{"formula": "Y2Sc3GaN6", "sg": "P3m1, No. 156", "xc": "SevenNet-l3i5 (machine-learned potential)", "cell volume V [Å³]": 147.9, "number of formula units Z": 1, "volume per atom [Å³]": 12.32}
{"formula": "BaCaIr2O8", "sg": "C2, No. 5", "xc": "optPBE-vdW", "unit cell volume [Å³]": 381.7, "number of formula units Z": 2}
{"formula": "AgPbBiCl6", "sg": "P-31c, No. 163", "xc": "r2SCAN+rVV10", "unit cell volume [Å³]": 515.5, "number of formula units Z": 2, "volume per atom [Å³]": 28.64}
{"formula": "MgPbAs2", "sg": "P3m1", "xc": "LDA", "cell volume [Å³]": 111.3, "number of formula units Z": 1, "volume per atom [Å³]": 27.84}
{"formula": "AgC4N3", "sg": "Ima2", "xc": "r2SCAN", "unit cell volume [Å³]": 510.7, "number of formula units Z": 4}
{"formula": "ZrNb2CrC4", "sg": "R3m, No. 160", "xc": "r2SCAN", "remark": "doubtful", "unit cell volume (hexagonal axes) [Å³]": 267.2, "number of formula units Z": 3, "volume per atom [Å³]": 11.13}
{"formula": "InGaY2N4", "sg": "Pm, No. 6", "xc": "r2SCAN", "volume of the unit cell [Å³]": 126.3, "number of formula units Z": 1, "volume per atom [Å³]": 15.78}
{"formula": "NaSr2MnH6", "sg": "Fm-3m, No. 225", "xc": "r2SCAN+rVV10", "unit cell volume [Å³]": 447.2, "number of formula units Z": 4}
{"formula": "GeNbO4", "sg": "C2/m, No. 12", "xc": "r2SCAN", "unit-cell volume [Å³]": 252.5, "number of atoms in the cell": 24, "volume per atom [Å³]": 10.52}
{"formula": "D022 tantalum trialuminide", "xc": "vdW-DF2", "cell volume V [Å³]": 131.6, "number of atoms in the cell": 8}
{"formula": "rutile SnO2", "sg": "P42/mnm", "xc": "CHGNet 0.3.0 (machine-learned potential)", "conventional cell volume (Z = 2) [Å³]": 75.56}
{"formula": "CuMnSeI", "sg": "P4/nmm, No. 129", "xc": "r2SCAN", "unit cell volume (8 atoms) [Å³]": 211.9, "volume per atom [Å³]": 26.49}
{"formula": "Ga2SnTe", "sg": "I-42d, No. 122", "xc": "r2SCAN+rVV10", "unit cell volume (16 atoms) [Å³]": 471.8}
{"formula": "Fe3HfN4", "sg": "R3m", "xc": "r2SCAN", "volume of the conventional unit cell (hexagonal axes, 24 atoms) [Å³]": 273.4}
{"formula": "EuF2", "sg": "Fm-3m", "xc": "r2SCAN+rVV10", "volume of the unit cell (12 atoms) [Å³]": 192.6, "volume per atom [Å³]": 16.05}
{"formula": "CdIn2SnAs3P", "sg": "Cc, No. 9", "xc": "r2SCAN", "volume of the conventional unit cell (Z = 4) [Å³]": 887.9}
{"formula": "BPH", "sg": "P-3m1", "xc": "r2SCAN", "conventional cell volume [Å³]": 71.52, "number of atoms in the cell": 6}
{"formula": "Sb3GaP4", "sg": "Pm, No. 6", "xc": "r2SCAN", "volume of the conventional unit cell (8 atoms) [Å³]": 210.4, "volume per atom [Å³]": 26.30}
{"formula": "CsRaI3", "sg": "Pnma", "xc": "PBE", "unit cell volume [Å³]": 1192, "number of formula units Z": 4}
{"formula": "PdNi", "sg": "R-3m, No. 166", "xc": "PBEsol", "unit cell volume (hexagonal axes, 6 atoms) [Å³]": 76.19, "volume per atom [Å³]": 12.70}
{"formula": "uranium diarsenide", "sg": "P4/nmm, No. 129", "xc": "rev-vdW-DF2", "volume of the conventional unit cell [Å³]": 125.6, "number of formula units Z": 2, "volume per atom [Å³]": 20.93}
{"formula": "Ga2AlBAs4", "sg": "P-42m, No. 111", "xc": "GFN1-xTB (tight binding)", "unit-cell volume [Å³]": 162.9, "number of formula units Z": 1}
{"formula": "In6Se5S", "sg": "Cm, No. 8", "xc": "PET-OMat-S+D3(BJ) (machine-learned potential)", "unit cell volume (Z = 2) [Å³]": 691.3}
{"formula": "Co4Ni3Pd", "sg": "P-6m2, No. 187", "xc": "PET-OMat-S (machine-learned potential)", "volume of the unit cell [Å³]": 91.49, "number of atoms in the cell": 8}
{"formula": "GaAlB2Sb4", "sg": "Pmm2, No. 25", "xc": "PBE0+SOC", "unit cell volume [Å³]": 184.9, "number of atoms in the cell": 8}
{"formula": "Ca2CdIBr5", "sg": "Cm, No. 8", "xc": "HSE06+D3(BJ)", "unit cell volume [Å³]": 561.8, "number of formula units Z": 2}
{"formula": "Hf3PtS2Se6", "sg": "P2/m", "xc": "rev-vdW-DF2", "unit cell volume [Å³]": 280.7, "number of atoms in the cell": 12, "volume per atom [Å³]": 23.39}
{"formula": "Ti7CrCN3", "sg": "C2", "xc": "MACE-MPA-0 (machine-learned potential)", "volume of the conventional unit cell [Å³]": 301.8, "number of formula units Z": 2}
{"formula": "PbSn9", "sg": "C2, No. 5", "xc": "PET-OMat-S (machine-learned potential)", "volume of the unit cell (20 atoms) [Å³]": 579.8}
{"formula": "Ba2Ag2Sn", "sg": "Immm, No. 71", "xc": "r2SCAN", "unit cell volume [Å³]": 310.6, "number of atoms in the cell": 10}
{"formula": "Ba2ZrSnO6", "sg": "Fm-3m, No. 225", "xc": "SCAN", "cell volume V (40 atoms) [Å³]": 576.7, "volume per atom [Å³]": 14.42}
{"formula": "SiPbN2F2", "sg": "Cmmm, No. 65", "xc": "AM05", "cell volume V [Å³]": 145.4, "number of formula units Z": 2}